Na<sub>3</sub>Cr<sub>3</sub>TaSe<sub>8</sub> (R-3m) by DFT (r2SCAN) → net moment per formula unit 10.00 μB
Fe<sub>2</sub>PdSb<sub>6</sub> (Pnnm) by r2SCAN+rVV10 → net moment per formula unit 0.00 μB
Rh<sub>2</sub>SnSi (Pmmn) by DFT (r2SCAN) → net magnetic moment 0.00 μB per formula unit
L21 FeCo<sub>2</sub>Si by DFT (PBE) → total magnetic moment per formula unit 5.33 μB
ZrRuSi (P-62m) by DFT (PBEsol) → magnetic moment per formula unit 0.00 μB
SrBiS<sub>2</sub>F (P4/nmm) by r2SCAN+rVV10 → total magnetic moment 0.00 μB/formula unit
ZrTaCo4 (F-43m) by DFT (LDA) (remark: doubtful: the smearing may have much effect on the result) → net magnetic moment 0.00 μB per formula unit
Ag<sub>2</sub>HgO<sub>2</sub> (P4<sub>1</sub>2<sub>1</sub>2) by r2SCAN+rVV10 → total magnetic moment 0.00 μB/formula unit
MgCrRh4In2 (P4/mmm) by DFT (r2SCAN) → total magnetic moment 0.00 μB/formula unit
Ba<sub>3</sub>Y<sub>4</sub>O<sub>9</sub> (R3) by DFT (PBEsol) → net moment 0.00 μB/formula unit
VMo<sub>3</sub>Co<sub>4</sub>Si<sub>4</sub> (P-43m) by AM05 (remark: another spin order may be lower) → net moment per formula unit 1.33 μB
TaMn<sub>4</sub>Co<sub>10</sub>Ge<sub>5</sub> (I4/m) by DFT (r2SCAN) → total spin moment per formula unit 23.0 μB